{"formula": "Sr2P2S6", "sg": "P21/c", "xc": "r²SCAN", "isochoric heat capacity CV at T = 50 K [J/(mol K)]": 63, "isochoric heat capacity CV at T = 100 K [J/(mol K)]": 129, "isochoric heat capacity CV at T = 200 K [J/(mol K)]": 189, "isochoric heat capacity CV at T = 298 K [J/(mol K)]": 215, "isochoric heat capacity CV at T = 600 K [J/(mol K)]": 239, "isochoric heat capacity CV at T = 1000 K [J/(mol K)]": 246}
{"formula": "TaSe3", "sg": "P21/m", "xc": "r²SCAN+rVV10", "isochoric heat capacity CV at T = 50 K [J/(mol K)]": 28.4, "isochoric heat capacity CV at T = 100 K [J/(mol K)]": 65.2, "isochoric heat capacity CV at T = 200 K [J/(mol K)]": 88.8, "isochoric heat capacity CV at T = 298 K [J/(mol K)]": 94.4, "isochoric heat capacity CV at T = 600 K [J/(mol K)]": 98.4, "isochoric heat capacity CV at T = 1000 K [J/(mol K)]": 99.2}
{"formula": "Cr3C2", "sg": "Pnma", "xc": "r²SCAN", "isochoric heat capacity CV at T = 50 K [J/(mol K)]": 5.0, "isochoric heat capacity CV at T = 100 K [J/(mol K)]": 29.5, "isochoric heat capacity CV at T = 200 K [J/(mol K)]": 71.5, "isochoric heat capacity CV at T = 298 K [J/(mol K)]": 93.5, "isochoric heat capacity CV at T = 600 K [J/(mol K)]": 115.5, "isochoric heat capacity CV at T = 1000 K [J/(mol K)]": 121.0, "experiment": "heat capacity = 23.53 cal/(mol K) (293 K)"}
{"formula": "AgCo2F6", "sg": "P-1", "xc": "r²SCAN+U", "isochoric heat capacity CV at T = 50 K [J/(mol K)]": 41.4, "isochoric heat capacity CV at T = 100 K [J/(mol K)]": 102.6, "isochoric heat capacity CV at T = 200 K [J/(mol K)]": 171.9, "isochoric heat capacity CV at T = 298 K [J/(mol K)]": 197.1, "isochoric heat capacity CV at T = 600 K [J/(mol K)]": 216.9, "isochoric heat capacity CV at T = 1000 K [J/(mol K)]": 221.4}
{"formula": "PtAlO4", "sg": "I41md", "xc": "r²SCAN", "isochoric heat capacity CV at T = 50 K [J/(mol K)]": 7.2, "isochoric heat capacity CV at T = 100 K [J/(mol K)]": 28.8, "isochoric heat capacity CV at T = 200 K [J/(mol K)]": 72.6, "isochoric heat capacity CV at T = 298 K [J/(mol K)]": 101.4, "isochoric heat capacity CV at T = 600 K [J/(mol K)]": 133.8, "isochoric heat capacity CV at T = 1000 K [J/(mol K)]": 143.4}
{"formula": "RbBi3S5", "sg": "Pnma", "xc": "r²SCAN+rVV10", "isochoric heat capacity CV at T = 50 K [J/(mol K)]": 93.6, "isochoric heat capacity CV at T = 100 K [J/(mol K)]": 158.4, "isochoric heat capacity CV at T = 200 K [J/(mol K)]": 202.5, "isochoric heat capacity CV at T = 298 K [J/(mol K)]": 214.2, "isochoric heat capacity CV at T = 600 K [J/(mol K)]": 221.4, "isochoric heat capacity CV at T = 1000 K [J/(mol K)]": 223.2}
{"formula": "Sc8Te", "sg": "P-62m", "xc": "r²SCAN", "isochoric heat capacity CV at T = 50 K [J/(mol K)]": 58.5, "isochoric heat capacity CV at T = 100 K [J/(mol K)]": 142.2, "isochoric heat capacity CV at T = 200 K [J/(mol K)]": 198.0, "isochoric heat capacity CV at T = 298 K [J/(mol K)]": 211.5, "isochoric heat capacity CV at T = 600 K [J/(mol K)]": 221.4, "isochoric heat capacity CV at T = 1000 K [J/(mol K)]": 223.2}
{"formula": "ZnMnGa4S8", "sg": "C2", "xc": "r²SCAN", "isochoric heat capacity CV at T = 50 K [J/(mol K)]": 77, "isochoric heat capacity CV at T = 100 K [J/(mol K)]": 171, "isochoric heat capacity CV at T = 200 K [J/(mol K)]": 274, "isochoric heat capacity CV at T = 298 K [J/(mol K)]": 311, "isochoric heat capacity CV at T = 600 K [J/(mol K)]": 339, "isochoric heat capacity CV at T = 1000 K [J/(mol K)]": 346}